Mn$_5$FeCo$_6$ [No. 65] was studied in r²SCAN, where its magnetisation equals 2.14 T and its spin polarisation at Fermi level equals 83 %. Within r²SCAN, MnNiPd$_6$ [No. 123] is found to have a magnetisation of 0.73 T. Lu6FeSb2 [P-62m] was studied in r²SCAN, where its magnetisation equals 0.046 T and its spin polarisation at Fermi level equals 58 %. Within r²SCAN, NbNi$_9$In$_2$ [No. 123] is found to have a magnetisation of 0.053 T and a spin polarisation at Fermi level of -72 %. Within r2SCAN+rVV10, 3R-NbSe$_2$ [No. 160] is found to have a magnetisation of 0.15 T and a spin polarisation at Fermi level of -70 %. Ba2Sr3In2 [C2/m] was studied in r²SCAN, where its magnetisation equals 0.002 T and its spin polarisation at Fermi level equals 80 %. Within r²SCAN, Ni$_4$Ir [No. 87] is found to have a magnetisation of 0.78 T and a spin polarisation at Fermi level of -70 %. Within r²SCAN, Zr$_2$Se [No. 129] is found to have a magnetisation of 0.070 T and a spin polarisation at Fermi level of 37 %.